Pd2AuZn6 (space group P-62m); r2SCAN; 4d-projected local density of states at the Fermi level per eV per palladium atom 0.21; 5d-projected local density of states at the Fermi level per eV per gold atom 0.072; 3d-projected local density of states at the Fermi level per eV per zinc atom 0.006